Simulation summary

With HSE06, we obtain for Ca2PtNi3P4 (P-4m2) a density of states within about 0.2 eV of the Fermi energy of 0.405 states/eV per atom. With r2SCAN, we obtain for Y2SnC (R-3m) a density of states within about 0.2 eV of the Fermi energy of 0.276 states/eV per atom and a mean carrier speed at the Fermi energy of 6.657 10⁵ m/s. Calculations on Mn2FeZn (P4/mmm) with PBEsol+SOC yield a density of states within about 0.2 eV of the Fermi energy of 0.795 states/eV per atom, a maximum atom-resolved spin moment of 2.240 μ_B and a max. abs. orbital moment on a single atom of 0.028 μ_B. With vdW-DF2, we obtain for Zr2TaSe6 (R-3) (remark: doubtful: the average over energy may be far from the value at the Fermi level itself, and can even change the other way) a density of states within about 0.2 eV of the Fermi energy of 0.553 states/eV per atom. With r2SCAN, we obtain for NbSnS2Se2 (P-3m1) a density of states within about 0.2 eV of the Fermi energy of 0.358 states/eV per atom. Calculations on Hf2ZrTiSi4 (Pm) (-4.5% uniaxial strain along [100], other dimensions held) with PBEsol yield a density of states within about 0.2 eV of the Fermi energy of 0.233 states/eV per atom, a strain energy per atom of 36.92 meV per atom and a uniaxial tensile stress (negative in compression) of -16.66 GPa. Calculations on AgNi3Al4 (P4/mmm) with LDA yield a density of states within about 0.2 eV of the Fermi energy of 0.332 states/eV per atom. With HSE06, we obtain for a (001) slab of Mg2GaAl2 (P2/m) (d_slab = 13.8 Å) a density of states within about 0.2 eV of the Fermi energy of 0.419 states/eV per atom. With LDA, we obtain for TiIrCu (Cmcm) (on the lattice of ZrIrCu) a density of states within about 0.2 eV of the Fermi energy of 0.739 states/eV per atom. With BEEF-vdW, we obtain for ordered In0.5GaAl0.5NAs (Pm) (under an applied pressure of 4 GPa) a density of states within about 0.2 eV of the Fermi energy of 0.140 states/eV per atom. With LDA (VWN), we obtain for LuNi4Ga (F-43m) a density of states within about 0.2 eV of the Fermi energy of 0.735 states/eV per atom. Calculations on Ca2N2F (C2/c) (+2% biaxial strain in the (001) plane, other dimensions held) with r2SCAN-L yield a density of states within about 0.2 eV of the Fermi energy of 0.298 states/eV per atom. With r2SCAN, we obtain for the (100) surface of Pd3Ni (I4/mmm) (7.6 Å film) a density of states within about 0.2 eV of the Fermi energy of 1.029 states/eV per atom, a spin polarization P close to the Fermi level of -63.07 % and a maximum atom-resolved spin moment of 1.262 μ_B. Calculations on the (110) surface of MgZr3Ti2 (P4/mmm) (8.5 Å film) with rMS-RPBEl yield a density of states within about 0.2 eV of the Fermi energy of 1.439 states/eV per atom. Calculations on VPt5 (Cmmm) with HSEsol yield a density of states within about 0.2 eV of the Fermi energy of 0.585 states/eV per atom, a spin polarization P close to the Fermi level of 23.91 % and a maximum atom-resolved spin moment of 1.842 μ_B. Calculations on Ag3Cu2In (P-6m2) with r2SCAN yield a density of states within about 0.2 eV of the Fermi energy of 0.227 states/eV per atom, an orientationally averaged unscreened plasma frequency of 7.230 eV, an ω_p (basal plane) of 7.142 eV, a bare c-axis plasma frequency ω_p,c of 7.402 eV, a (ρλ)_avg over directions of 11.21 10⁻¹⁶ Ω m² and a basal-plane resistivity scaling figure of merit (ρ_0λ) of 10.78 10⁻¹⁶ Ω m².